First-principles data

FeSiO₃ in Pbca by revPBE -> volume of the unit cell (Z = 16) 1010 Å³
Sn₄Pb in I4/m by optB88-vdW -> volume of the unit cell 309.8 Å³, number of atoms in the cell 10
Y₃Cu₃Al in C2/m by DFT-r2SCAN -> unit-cell volume (28 atoms) 584.6 Å³
face-centered cubic Xe by HSE06+D3 -> cell volume 286.6 Å³, number of atoms in the cell 4
Ba₈Sb₄OH₂ in I4/mmm by DFT-PBEsol -> unit-cell volume (30 atoms) 1004 Å³
ZnSnN₂ in Pmc2₁ by DFT-PBEsol -> conventional cell volume (Z = 2) 106.5 Å³
zinc-blende CdTe in F-43m by Stillinger-Weber (force field) -> unit cell volume (Z = 4) 275.4 Å³
Ge₄Si₃C in Pm by HSE12 -> conventional cell volume 148.3 Å³, number of atoms in the cell 8
AsPTe3 in Cm by rVV10 -> unit-cell volume 589.0 Å³, number of atoms in the cell 20
BiInO₄ in P2/c by r2SCAN+rVV10 -> cell volume 155.0 Å³, number of atoms in the cell 12
Pb₄Ge₅C in R3m by PET-MAD-S 1.6 (machine-learned potential) -> cell volume V (hexagonal axes) 844.0 Å³, number of formula units Z 3, volume per atom 28.13 Å³
SrCaZnS₃ in Cmcm by DFT-PBEsol -> volume of the unit cell 536.6 Å³, number of atoms in the cell 24
MnZnTi₂O₆ in R3 by MACE-MPA-0 (machine-learned potential) -> volume of the unit cell (hexagonal axes, 30 atoms) 332.0 Å³
MgAuGa in F-43m by DFT-r2SCAN -> volume of the conventional unit cell 237.8 Å³, number of formula units Z 4, volume per atom 19.82 Å³
K2NiF4-type Cs₂CdCl₄ in I4/mmm by DFT-r2SCAN -> conventional cell volume (Z = 2) 477.7 Å³
PbAuSe in P2₁3 by DFT-r2SCAN -> unit cell volume 300.2 Å³, number of atoms in the cell 12
SrAsFeReO₆ in R3 by DFT-PBE -> volume of the unit cell (hexagonal axes, Z = 3) 399.9 Å³
Sr₃PdAs₄ in Immm by r2SCAN+rVV10 -> cell volume 430.0 Å³, number of atoms in the cell 16, volume per atom 26.88 Å³
Yb3AsN in Pm-3m by DFT-r2SCAN -> cell volume V (5 atoms) 101.9 Å³
Y₂O₂Te in I4/mmm by PET-OMat-S (machine-learned potential) -> volume of the unit cell (Z = 2) 193.6 Å³
CuAg₃O₂ in C2/m by DFT-HSE06 -> unit-cell volume (12 atoms) 184.9 Å³
MgCd3S2Se2 in R3m by PET-MAD-S 1.6 (machine-learned potential) -> unit-cell volume (hexagonal axes, 24 atoms) 502.6 Å³
bismutocolumbite (BiNbO₄) by DFT-r2SCAN -> volume of the unit cell (24 atoms) 336.0 Å³
NiAgC₄N₄ in Cmcm by r2SCAN+rVV10 -> volume of the conventional unit cell (40 atoms) 632.9 Å³
KBaB₆Se in C222₁ by DFT-r2SCAN -> unit cell volume (Z = 8) 1150 Å³
Mo₂CoS₄ in C2/m by DFT-PBEsol -> unit-cell volume 203.9 Å³, number of formula units Z 2
Ga8SbP7 in F-43m by DFT-PBEsol -> cell volume V (64 atoms) 1349 Å³, volume per atom 21.08 Å³
V14Fe3B2 in Cmmm by DFT-r2SCAN -> conventional cell volume (38 atoms) 462.8 Å³, volume per atom 12.18 Å³
C7H12N12O4S in P-1 by r2SCAN+rVV10 -> cell volume V (72 atoms) 694.8 Å³
L12 ZrIr₃ by DFT-PBE -> unit-cell volume (4 atoms) 62.88 Å³
Tl₂Lu₃AsSe₄ in R-3m by r2SCAN+rVV10 -> cell volume (hexagonal axes) 796.5 Å³, number of formula units Z 3, volume per atom 26.55 Å³
Pt in Fm-3m by DFT-PBE -> volume of the unit cell (4 atoms) 62.70 Å³, volume per atom 15.67 Å³